DFT results

| crystal | symmetry | theory | result |
|---|---|---|---|
| AlGeTe3 | C2/m, #12 | r²SCAN+rVV10 | volume of the unit cell (Z = 4) 597.8 Å³ |
| AgPbCl3 | Pm, #6 | optB86b-vdW | unit cell volume (Z = 1) 155.7 Å³ |
| β-AgIO3 | - | r²SCAN+rVV10 | unit cell volume (Z = 8) 601.6 Å³; volume per atom 15.04 Å³ |
| BaMgGa3 | I-4m2 | PET-OMAD-S (machine-learned potential) | conventional cell volume (10 atoms) 230.6 Å³ |